Simulation summary

Ti2Ru4GeSi (P4/mmm, No. 123)
functional: DFT (r2SCAN)
magnetic moment: 0.00 μB per formula unit

paraelectric lead bismuth niobate
functional: DFT (r2SCAN)
net magnetisation: 0.00 μB per formula unit

CaY4AgAlBi (P21/m, No. 11)
functional: DFT (r2SCAN)
magnetic moment: 0.00 μB per formula unit

TaMo2C2 (R-3m)
functional: DFT (r2SCAN)
magnetic moment: 0.00 μB/formula unit

CaNiO3 (Pm-3m)
functional: DFT (r2SCAN)
remark: doubtful
total magnetic moment: 0.01 μB/formula unit

Li5BrCl4 (R-3m, No. 166)
functional: DFT (r2SCAN)
magnetic moment: 0.00 μB per formula unit

LiPbCl3 (Pnma, No. 62)
functional: r²SCAN+rVV10
magnetic moment per formula unit: 0.00 μB

NaLiMoO4 (P4122, No. 91)
functional: DFT (r2SCAN)
net magnetic moment: 0.00 μB per formula unit

NiSbSe (Pmn21, No. 31)
functional: DFT (r2SCAN)
magnetic moment: 0.27 μB per formula unit

CrRh4 (I4/m, No. 87)
functional: rVV10
total spin moment per formula unit: 1.25 μB

LuScN2 (R-3m, No. 166)
functional: PBE0
magnetic moment per formula unit: 0.00 μB

YMnO3 (R3)
functional: revPBE
remark: not the ground state
net magnetic moment: 1.0 μB per formula unit

Mo2CoNiSi2 (R-3m)
functional: DFT (LDA)
remark: another spin order may be lower
magnetic moment per formula unit: 1.15 μB

MnZn7Ge4O16 (P-1, No. 2)
functional: PBE+U
remark: another spin order may be lower
magnetic moment per formula unit: 5.01 μB

VMn2Al3 (P4mm, No. 99)
functional: DFT (r2SCAN)
magnetic moment per formula unit: 2.42 μB

InTaO3 (Fd-3m, No. 227)
functional: DFT (r2SCAN)
net magnetisation: 0.00 μB per formula unit